monoclinic SnGe₂SiO₈ (C2/m, no. 12)
functional: MACE-MPA-0 (machine-learned potential)
cell volume: 238.0 Å³
number of formula units Z: 2
volume per atom: 9.918 Å³